First-principles data

Bi4GeS7 (P-3m1, no. 164) by r²SCAN+rVV10 → volume per atom 25.1 A^3/atom